{"formula": "ZnBe3Se4", "sg": "P-43m", "xc": "r2SCAN", "rms displacement along one axis at 0 K (Zn) [Å]": 0.045, "rms displacement along one axis at 0 K (Be) [Å]": 0.069, "rms displacement along one axis at 0 K (Se) [Å]": 0.039}
{"formula": "hexagonal-diamond Ge", "sg": "P63/mmc", "case": "Si on Ge's site, in the growth that favours it most", "xc": "r²SCAN with HSE06 band edges", "formation energy with Fermi level in mid gap [eV]": 0.05}
{"formula": "ordered Sn0.25Si0.75", "sg": "Pmm2", "xc": "r2SCAN", "highest zone-centre vibration of the computed cell [cm⁻¹]": 489.2}
{"formula": "WC-type osmium monoboride", "xc": "r2SCAN", "volume [Å³ per atom]": 10.3}
{"formula": "La2Cu4InGe3", "sg": "P-4m2", "xc": "r2SCAN", "quadrupole coupling size (In) [MHz]": 290, "highest NQR line (In) [MHz]": 48.4}
{"formula": "Sc3PtAl3Ge2", "sg": "P-62m", "xc": "r2SCAN", "wavelength (dip in reflectance) [nm]": 410, "reflectance (dip in reflectance) [%]": 44}
{"formula": "AgPdSn", "sg": "Imm2", "xc": "PBEsol", "density of states within about 0.2 eV of the Fermi level [states/eV per atom]": 0.308, "mean Fermi velocity [10⁵ m/s]": 9.808, "shear modulus (Hill average) [GPa]": 20.76, "Young's modulus (Hill average) [GPa]": 58.95, "Drude plasma energy (mean over directions) [eV]": 6.934, "resistivity times mean free path, ρλ (mean over directions) [10⁻¹⁶ Ω m²]": 10.83}
{"formula": "CaTiCl6", "sg": "R-3m", "xc": "HSE06+BSE", "binding energy of the lowest direct exciton [eV]": 2.805, "energy of the lowest bright exciton [eV]": 1.484}
{"formula": "Th2CuAgAs2O2", "sg": "P-4m2", "xc": "r2SCAN", "reflectance at 589 nm [%]": 44.16, "refractive index at 589 nm": 4.623, "extinction coefficient at 589 nm": 1.224, "refractive index at 193 nm": 2.014, "extinction coefficient at 193 nm": 1.612}
{"formula": "KCeBe2H8", "sg": "R-3m", "xc": "r2SCAN", "mean Bader charge (K) [e]": 0.84, "mean Bader charge (Ce) [e]": 1.95, "mean Bader charge (Be) [e]": 1.62, "mean Bader charge (H) [e]": -0.75}
{"formula": "MgAlRhO4", "sg": "Imma", "xc": "r2SCAN", "density [g/cm³]": 5.04, "energy above competing phases [meV/atom]": -11, "cohesive energy [eV/atom]": 5.54}
{"formula": "KxNa1−xNbO3 (x = 0.5)/K0.5Ag0.5Ta0.25Nb0.75O3 heterostructure, coherently strained to (001)-oriented K0.5Ag0.5Ta0.25Nb0.75O3", "xc": "a dielectric-dependent hybrid + SOC", "hole barrier from the first layer into the second [eV]": -0.229, "computed first layer's gap [eV]": 3.016, "computed second layer's gap [eV]": 2.798}